Computed values

At the r²SCAN+rVV10 level, monoclinic yttrium oxyhydroxide shows a cell volume V (Z = 2) of 87.36 Å³ and a volume per atom of 10.92 Å³.